1. (0001) ZrTiInN surface (P3̄m1), top layer In, then Ti: r²SCAN electron work function 4.1 eV
2. Cs3GdSb2O6 (P-3m1): r²SCAN mn* parallel to the (001) plane 1.2 m_e, effective mass of electrons along the crystallographic c axis 5.6 m_e
3. Mg₂Rh₃In₂ (R3̄m): r²SCAN interband part of Im ε(ω) at a photon energy of 3 eV 7.8, interband part of Im ε(ω) at a photon energy of 5 eV 5.6
4. dolomite-type SrSn(BO3)2 (R-3): r²SCAN phonon contribution to the Helmholtz free energy (T = 50 K) 96 meV atom⁻¹, phonon contribution to the Helmholtz free energy (T = 100 K) 95 meV atom⁻¹, phonon contribution to the Helmholtz free energy (T = 200 K) 87 meV atom⁻¹, phonon contribution to the Helmholtz free energy (T = 298 K) 73 meV atom⁻¹, phonon contribution to the Helmholtz free energy (T = 600 K) -1 meV atom⁻¹, phonon contribution to the Helmholtz free energy (T = 1000 K) -149 meV atom⁻¹